Calculated properties

Within HSE06 with spin-orbit coupling where it matters, averaged at 300 K, over all directions, InCdAgSe3 (space group #8) is found to have a mean hole mass in HSE06 of 0.53 mₑ. Within r2SCAN+DMFT at 600 K with a fixed double counting, Al4FeTb (space group #51) (double counting: fixed, kelvin: 600) (remark: 4f levels left out) is found to have a magnetic ions' share of the states at the poorer edge of the gap by DMFT, taken as 0 if there is no gap or a wide band sets it of 0.00 %. Within r2SCAN+rVV10, NiLa2Te (space group #166) is found to have a states at the Fermi level per eV per atom of its element (La 5d) of 0.48, a states at the Fermi level per eV per atom of its element (La 4f) of 0.051, a states at the Fermi level per eV per atom of its element (Ni 3d) of 0.072, a states at the Fermi level per eV per atom of its element (Te 5s) of 0.009 and a states at the Fermi level per eV per atom of its element (Te 5p) of 0.068. NpCaRb2O6 (space group #225) was studied in r²SCAN, where its site moments (O) equals 0.16 μB. Within rVV10, HfZrS3Te (space group #156) (under biaxial strain of -1% in the (0001) plane) is found to have a volume of 25 Å³/atom. VPbSbO6 (space group #149) was studied in r²SCAN, where its distance to the next valence band equals 1.42 eV. AlCd2AgSe4 (space group #121) was studied in r2SCAN+rVV10 shifted to the HSE06 gap, where its calculated onset above band gap equals 0.13 eV, its onset of direct absorption at 10 per μm equals 3.33 eV, its direct absorption at 589 nm equals 2.6 per μm and its efficiency of an ideal solar cell 0.5 μm thick by direct absorption equals 22.4 %. RhBaSi (space group #198) was studied in GGA-PBEsol, where its density of states within about 0.4 eV of the Fermi level equals 0.720 states/eV per atom. As2Se3 (space group #12) (-1.5% uniaxial deformation along [010], cell otherwise fixed) was studied in r2SCAN+D3(BJ), where its lowest optical phonon at the zone centre (negative if imaginary) equals 46.21 cm⁻¹. Al2MgSiP4 (space group #31) was studied in r²SCAN, where its volume equals 21 Å³/atom. In experiments on unstrained CaO (lime, rock-salt, Fm-3m), the refractive index is 1.833 (at 656 nm). rock-salt CaO (space group #225) (under biaxial strain of -1% in the (110) plane) was studied in HSE06+BSE, where its binding energy of the lowest direct exciton equals 0.469 eV, its energy of the lowest bright exciton equals 5.103 eV and its refractive index at 589 nm with excitons equals 2.024. InSbS3 (space group #12) was studied in r2SCAN+rVV10, where its energy above hull equals 99 meV/atom, its cohesive energy equals 3.39 eV/atom, its density equals 4.53 g/cm³ and its formation energy with spin-orbit coupling equals -0.452 eV/atom. Zn3Mg6La2 (space group #189) was studied in r²SCAN, where its states at the Fermi level equals 0.56 per eV per atom. Within r2SCAN with HSE06's shift, a-GeTeSe (atomic ratio Ge:Te:Se = 14:39:47) (remark: a learned potential made the glass) is found to have a refractive index at 1550 nm of 3.429. CuP4Se4I (space group Cmce) was studied in r2SCAN + SOC, where its valence spin splitting equals 0.00 meV, its valence spin splitting coefficient α equals 0.00 eV Å, its conduction spin splitting equals 0.00 meV and its conduction spin splitting coefficient α equals 0.00 eV Å. Within GGA-PBEsol, In3Ga2AsBi4 (space group #160) is found to have a formation energy of 0.0 eV/atom.